Simulation summary

Task: estimate the MS-B86bl result for Bi2PS in R-3m.
Answer: cell volume V (hexagonal axes) 299.8 Å³ and number of atoms in the cell 12

Task: estimate the DFT-LDA result for In3AlS4 in I-42m.
Answer: cell volume V 359.3 Å³, number of atoms in the cell 16 and volume per atom 22.46 Å³

Q: What does DFT (PBEsol) give for AtBr3Cl3Fr3I2 in Cm?
A: The cell volume V (24 atoms) is 910.8 Å³.

Q: What does r2SCAN meta-GGA give for Li2N6Ti3V in C2/m?
A: The cell volume V is 216.5 Å³ and the number of formula units Z is 2.